Simulation summary

Q: What does r²SCAN give for Bi<sub>2</sub>Ge<sub>2</sub>O<sub>7</sub> [C2/m]?
A: The depth of the in-gap state of the self-trapped hole is 1.06 eV and the self-trapping energy for holes is 0.252 eV.

Task: estimate the r²SCAN+rVV10 result for Na<sub>3</sub>Li(C<sub>2</sub>O<sub>4</sub>)<sub>2</sub> [P1].
Answer: depth of the in-gap state of the self-trapped hole 3.38 eV and self-trapping energy for holes 1.33 eV